Computed values

DFT-PBEsol run on ZnMg3O4 [C2/m, No. 12] finished: unit cell volume (16 atoms) = 150.9 Å³, volume per atom = 9.432 Å³
DFT-r2SCAN run on PtTe [R-3m, No. 166] finished: unit cell volume (hexagonal axes) = 283.4 Å³, number of formula units Z = 6
DFT-HSE06 run on lithium monoboride [P63/mmc, No. 194] finished: unit cell volume (4 atoms) = 42.85 Å³
MACE-MPA-0 (machine-learned potential) run on Cd2IrSr2 [C2/m, No. 12] finished: unit cell volume (Z = 4) = 582.2 Å³
DFT-PBE run on CSi3 [P2/m, No. 10] finished: unit cell volume = 121.1 Å³, number of formula units Z = 2, volume per atom = 15.14 Å³
r²SCAN+U run on Cu7AgF12 [R-3, No. 148] finished: unit cell volume (hexagonal axes, 60 atoms) = 699.0 Å³
r²SCAN+U run on NbGaCoO6 [Pc, No. 7] finished: unit cell volume (72 atoms) = 709.9 Å³, volume per atom = 9.860 Å³
SevenNet-l3i5 (machine-learned potential) run on AuLiAsCl [Pmmn, No. 59] finished: unit cell volume (Z = 2) = 185.1 Å³, volume per atom = 23.14 Å³
PET-OMAD-S (machine-learned potential) run on In3AlScYTe6 [C2, No. 5] finished: unit cell volume (Z = 2) = 709.3 Å³
DFT (LDA) run on ThO2 [Fm-3m] finished: unit cell volume (Z = 4) = 169.3 Å³
DFT-r2SCAN run on CuAuNb2S4 [P-3m1] finished: unit cell volume = 147.0 Å³, number of formula units Z = 1
r²SCAN+rVV10 run on potassium hexachloroniobate(V) [P-4n2, No. 118] finished: unit cell volume (Z = 2) = 457.8 Å³